{"compound": "Ca2TiIr3Ge4", "space_group": "P-4m2", "method": "r²SCAN", "Ca 3d partial density of states at the Fermi level per eV per Ca atom": 0.26, "Ti 3d partial density of states at the Fermi level per eV per Ti atom": 1.16, "Ir 5d partial density of states at the Fermi level per eV per Ir atom": 0.62, "Ge 4s partial density of states at the Fermi level per eV per Ge atom": 0.051, "Ge 4p partial density of states at the Fermi level per eV per Ge atom": 0.36}
{"compound": "stannite-type Cu₂CdSnTe₄", "system": "ε_biax = +1.2% in the (110) plane", "method": "BEEF-vdW", "cell volume per atom [Å³/atom]": 32.5}
{"compound": "tetragonal ordered Mg₀.₂₅Hg₀.₂₅Zn₀.₅Te", "space_group": "I4̄, No. 82", "system": "point defect Hᵢ", "method": "the study of a defect (r2SCAN+rVV10, against HSE06's band edges)", "E_f(defect) at EF = (EV + EC)/2 for the most favorable chemical potentials [eV]": 1.80}
{"compound": "tetragonal LaMnCoGe₂", "space_group": "I4̄m2, No. 119", "method": "r²SCAN", "electronic DOS at the Fermi energy [per eV per atom]": 0.17}
{"compound": "orthorhombic ZrGeTe₄(010)/tetragonal AlGaAs₂(100) [zincblende (110)] stack", "method": "r2SCAN+rVV10 with HSE06 band edges", "VBO (film − the substrate) [eV]": 0.373, "CBO (film − the substrate) [eV]": -0.739}
{"compound": "orthorhombic RbBe₄(BO₃)₃", "space_group": "Pnma, No. 62", "method": "r²SCAN", "calculated smallest direct gap [eV]": 5.86}
{"compound": "monoclinic La₄AsSe₂S", "space_group": "P2/m, No. 10", "method": "r2SCAN+rVV10", "modulus of rigidity [GPa]": 41.5, "elastic modulus (E) [GPa]": 106, "negative ratio of transverse to axial strain": 0.27, "volumetric mass density [g/cm^3]": 6.14, "bulk modulus under hydrostatic loading [GPa]": 76.7, "elastic anisotropy (universal index)": 1.9}
{"compound": "monoclinic Cs₂Na₂NpTe₄", "space_group": "C2/m, No. 12", "method": "r2SCAN+rVV10 shifted to the HSE06 gap", "calculated E_onset − Eg [eV]": 0.09}
{"compound": "hexagonal NbCoP", "space_group": "P6̄2m, No. 189", "method": "MACE-MPA-0 (machine-learned potential)", "lowest optical-branch frequency at the BZ center (negative for an imaginary mode) [cm^-1]": 148.4}
{"compound": "rhombohedral ordered In₀.₃₇₅Ga₀.₃₇₅Al₀.₂₅N", "space_group": "R3m, No. 160", "method": "r²SCAN", "lowest optical-branch frequency at the BZ center (negative for an imaginary mode) [cm^-1]": 45.23, "direction-averaged lattice contribution to the thermal conductivity at room temperature [W/mK]": 53.01, "phonon thermal conductivity perpendicular to the c-axis at room temperature [W/mK]": 66.57, "lattice thermal conductivity in the c direction at room temperature [W/mK]": 25.90, "κl,avg (300 K, no isotope scattering) [W/mK]": 55.21}
{"compound": "rhombohedral CaMg₃Bi₃", "space_group": "R3̄, No. 148", "method": "r2SCAN+rVV10", "abs. cross section per particle volume (small sphere in water, 400–700 nm) [μm²/μm³]": 3.5, "abs. cross section per particle volume (small sphere in water, 700–1350 nm) [μm²/μm³]": 10}
{"compound": "tetragonal ordered Ba₀.₅Sr₁.₅Zn", "space_group": "P4mm, No. 99", "method": "r²SCAN", "phonon-limited basal-plane resistivity at room temperature [micro-ohm cm]": 34.13, "300 K lattice-scattering resistivity along c [micro-ohm cm]": 48.84, "electron-phonon coupling parameter": 0.317, "mean free path of electrons at room temperature [nm]": 6.626}
{"compound": "triclinic Sb₅B₂₄O₂N₂₂Br₆F", "space_group": "P1, No. 1", "method": "rev-vdW-DF2", "cell volume per atom [Å³/atom]": 14.5}
{"compound": "rutile HfO₂", "space_group": "P4₂/mnm, No. 136", "system": "point defect Liᵢ", "method": "r2SCAN with HSE06 band edges", "remark": "further charges may be stable", "photoluminescence linewidth at room temperature for recombination of a valence-band hole with the defect in charge state 0 [eV]": 0.61}
{"compound": "spinel CdCr2O4", "space_group": "Fd-3m", "method": "r2SCAN+U", "bulk modulus K [GPa]": 186}
{"compound": "orthorhombic TaNb₂W₃Mo₆", "space_group": "Immm, No. 71", "method": "r²SCAN", "electronic DOS at the Fermi energy [per eV per atom]": 0.48}